First-principles data

According to DFT (r2SCAN), LiEuPS4 (space group I41/acd, No. 142) (at 300 kelvin) has a frequency at 50% cumulative lattice thermal conductivity for 100 nm grains of 30 cm^-1 and a frequency at 90% cumulative lattice thermal conductivity for 100 nm grains of 101 cm^-1.